DFT results

BaB5C2N2H3 (Cm), Be on B's site | the study of a defect (r2SCAN, against HSE06's band edges) | defect's formation energy in mid-gap, under the growth that favours it: 0.95 eV
Zn2TiO4 (P4122), interstitial H | the study of a defect (r2SCAN, against HSE06's band edges, with one trapped carrier's self-interaction removed) | defect's formation energy in mid-gap, under the growth that favours it: 0.46 eV
K₂ZnTe₂ (Ibam), substitutional Cu on the Zn site | the study of a defect (r2SCAN, against HSE06's band edges) | defect's formation energy in mid-gap, under the growth that favours it: -0.01 eV
MgCdSe2 (P-4m2), Li on Mg's site | the study of a defect (r2SCAN+rVV10, against HSE06's band edges, with one trapped carrier's self-interaction removed) | defect's formation energy in mid-gap, under the growth that favours it: 0.37 eV
CdZnSi2P4 (I-4), interstitial Co | the study of a defect (r2SCAN, against HSE06's band edges) | defect's formation energy in mid-gap, under the growth that favours it: 2.42 eV | interstitial's formation energy in mid-gap, from its element: 1.72 eV
cubic Sc₂O₃ (Ia3̄), F interstitial | the study of a defect (r2SCAN, against HSE06's band edges) | defect's formation energy in mid-gap, under the growth that favours it: 0.47 eV | interstitial's formation energy in mid-gap, from its element: -2.67 eV
Cu₂BeSiTe₄ (Pmn2₁), H interstitial | the study of a defect (r2SCAN, against HSE06's band edges) | defect's formation energy in mid-gap, under the growth that favours it: 1.49 eV
Ag₂HgGeSe₃S (Cm), substitutional Pd on the Ag site | the study of a defect (r2SCAN+rVV10, against HSE06's band edges) | defect's formation energy in mid-gap, under the growth that favours it: 1.06 eV
TiSi₂O₆ (C2/c), substitutional Ta on the Ti site | the study of a defect (r2SCAN, against HSE06's band edges, with one trapped carrier's self-interaction removed) | defect's formation energy in mid-gap, under the growth that favours it: -0.96 eV
Cu2MgSnTe4 (I-4), interstitial H | the study of a defect (r2SCAN, against HSE06's band edges) | defect's formation energy in mid-gap, under the growth that favours it: 1.60 eV
PbGa₂S₄ (Fddd), substitutional Zn on the Ga site | the study of a defect (r2SCAN+rVV10, against HSE06's band edges) | defect's formation energy in mid-gap, under the growth that favours it: 0.09 eV
chalcopyrite GaAlAs₂, substitutional Si on the As site | the study of a defect (r2SCAN+rVV10, against HSE06's band edges) | defect's formation energy in mid-gap, under the growth that favours it: 0.57 eV
Ag₂CdGeTe₃Se (Cm), H interstitial | the study of a defect (r2SCAN+rVV10, against HSE06's band edges) | defect's formation energy in mid-gap, under the growth that favours it: 1.48 eV
wurtzite-stannite Cu₂HgSiS₄, substitutional Pt on the Cu site | the study of a defect (r2SCAN, against HSE06's band edges) | defect's formation energy in mid-gap, under the growth that favours it: 1.90 eV
K3CuTe2 (R-3c), Ni on Cu's site | the study of a defect (r2SCAN, against HSE06's band edges) | defect's formation energy in mid-gap, under the growth that favours it: 0.75 eV
BaTe (Cmcm), H interstitial | the study of a defect (r2SCAN, against HSE06's band edges) | defect's formation energy in mid-gap, under the growth that favours it: 1.81 eV